Computed values

[RPA, on RPBE's structures] Pt6 Sn1 Ti1 (0001) surface [No. 166], sites: 2: ΔE_ads of CO at the RPA level = -0.94 eV
[r2SCAN shifted to the HSE06 gap + spin-orbit coupling] Mo1 Se4 W1 [No. 187]: calculated absorption onset energy minus bandgap = 0.34 eV, photon energy at which the direct absorption coefficient reaches 10 μm⁻¹ = 2.10 eV, α_direct at λ = 589 nm = 10 per μm, ideal solar cell efficiency for a 0.5 μm thick absorber with direct absorption only = 22.7 %
[PET-OMat-S (machine-learned potential)] Pt1 Ru1 Ta2 [No. 12]: lowest ω_opt(Γ) (< 0 if imaginary) = 49.79 cm-1
[r2SCAN+rVV10] Br1 Cr2 I1 S2 [No. 25], 300 K: median group velocity of heat-carrying phonons along the direction of highest thermal conductivity = 2.0 km/s, median lifetime of heat-carrying phonons along the direction of highest thermal conductivity = 16 ps
[PET-OMat-S (machine-learned potential)] Hg1 Pb2 S4 Zn1 [No. 111]: mean atomic volume = 29.4 Å³/atom
[r2SCAN meta-GGA] CaFe2In3 [Cmcm]: closest Fe–In contact distance = 2.66 Å, closest Ca–Fe contact distance = 3.40 Å
[r2SCAN meta-GGA] Ca4 Cu1 Ni1 [No. 15]: density of electronic states at εF = 0.57 per eV per atom
[r2SCAN+rVV10] K2 S2 Se1 Th1 [No. 12]: rms atomic displacement of potassium per Cartesian direction at 298 K = 0.146 Å, rms atomic displacement of thorium per Cartesian direction at 298 K = 0.091 Å, rms atomic displacement of selenium per Cartesian direction at 298 K = 0.105 Å, rms atomic displacement of sulfur per Cartesian direction at 298 K = 0.108 Å
[r2SCAN+rVV10 shifted to the HSE06 gap] BaCa3Te4 [P63/mmc]: static refractive index n(0) = 2.42, high-frequency dielectric constant ε∞ = 5.84, index of refraction n for 589 nm light = 2.61, optical anisotropy Δn in the long-wavelength limit = 0.046, birefringence at 589 nm = 0.082, photon energy at which the direct absorption coefficient reaches 1 μm⁻¹ = 3.07 eV
[r2SCAN meta-GGA] Pt3AuZn8 [I4/mmm]: mean net atomic charge of Pt from Bader analysis = -1.12 e, mean net atomic charge of Au from Bader analysis = -0.87 e, mean net atomic charge of Zn from Bader analysis = 0.53 e
[r2SCAN meta-GGA] Al1 Cr8 V3 [No. 156]: density of electronic states at εF = 0.61 per eV per atom
[r2SCAN+U] CoGaCrO4 [P4122]: chromium 3d occupation number per atom = 4.1, occupied Cr 3d band center relative to the valence band maximum = -2.05 eV, oxygen 2p occupation number per atom = 5.1, occupied O 2p band center relative to the valence band maximum = -3.57 eV
[HSE06 + spin-orbit coupling] B2 Ba1 Be2 O6 [No. 70], n-type conduction: Seebeck coefficient at 600 K and a carrier concentration of 1e+18 cm⁻³ = -519 μV/K, Seebeck coefficient at 600 K and a carrier concentration of 1e+19 cm⁻³ = -324 μV/K, Seebeck coefficient at 600 K and a carrier concentration of 1e+20 cm⁻³ = -165 μV/K, Seebeck coefficient at 600 K and a carrier concentration of 1e+21 cm⁻³ = -81 μV/K
[r2SCAN meta-GGA] Hf4Co3Ru [I4/mmm]: reflectivity for light of wavelength 450 nm = 50 %, reflectivity for light of wavelength 550 nm = 46 %, reflectivity for light of wavelength 633 nm = 42 %, reflectivity for light of wavelength 650 nm = 42 %
[r2SCAN meta-GGA] CaZnOSe [Pnma]: zinc 3d occupation number per atom = 9.9, occupied Zn 3d band center relative to the valence band maximum = -5.76 eV, oxygen 2p occupation number per atom = 5.4, occupied O 2p band center relative to the valence band maximum = -2.74 eV, selenium 4p occupation number per atom = 5.3, occupied Se 4p band center relative to the valence band maximum = -1.85 eV
[r2SCAN with HSE06 band edges] beta-SrCN2 [R-3m], P on N's site, in the growth that favours it most: formation energy (charge +1, Fermi level at VBM) = 0.78 eV, formation energy (charge 0, Fermi level at VBM) = 1.82 eV, formation energy (charge -1, Fermi level at VBM) = 6.34 eV, formation energy (charge -2, Fermi level at VBM) = 10.85 eV
[MACE-MPA-0 (machine-learned potential)] Nb2 Sb3 Ta1 [No. 44], at a pressure of 1.5 GPa: lowest ω_opt(Γ) (< 0 if imaginary) = 45.21 cm-1
[r2SCAN meta-GGA] As1 Ni1 Ru1 [No. 216]: formation energy = -0.18 eV/atom
[SCAN] manganese germanium diarsenide (MnGeAs2) [No. 122]: spin magnetic moment of Mn = 4.05 Bohr magnetons
[r2SCAN+rVV10] F1 La6 N1 Sn2 [No. 225]: main component Vzz of the EFG tensor at La = -8.30 ×10²¹ V/m², (Vxx − Vyy)/Vzz at the La site = 0.00, size of the La NMR quadrupolar coupling CQ = 41.3 MHz, highest-frequency La NQR line = 8.86 MHz, main component Vzz of the EFG tensor at Sn = 0.00 ×10²¹ V/m², main component Vzz of the EFG tensor at N = 0.00 ×10²¹ V/m²
[MGGAC] AgMnF3 [Pm-3m], on the lattice of AgZnF3: magnetic moment per atom = 0.98 μB per atom
[r2SCAN meta-GGA] CrMn2Pt [P4/mmm]: mean atomic volume = 14.4 Å³/atom
[r2SCAN meta-GGA] Ba4 O12 Ti3 Zr1 [No. 107]: electron DOS mass mde = 1.2 m_e, effective conduction band density of states (300 K) = 3.3e+19 per cm³, energy difference between the first and second conduction bands = 0.16 eV, valence-band hole effective mass = 1.7 m_e, DOS effective mass m*_DOS (holes) = 3.1 m_e, effective DOS Nv (T = 300 K) = 1.4e+20 per cm³
[r2SCAN meta-GGA] Cd1 Mg6 O8 Zn1 [No. 123], self-localized electron (remark: no self-trapped carrier was found): polaron binding energy = 0.00 eV